Calculated properties

[r²SCAN+rVV10] RbIn3S5 [P2/m]: vibrational entropy (50 K) = 48.6 J/(mol K), vibrational entropy (100 K) = 120.6 J/(mol K), vibrational entropy (200 K) = 236.7 J/(mol K), vibrational entropy (298 K) = 316.8 J/(mol K), vibrational entropy (600 K) = 468.0 J/(mol K), vibrational entropy (1000 K) = 581.4 J/(mol K)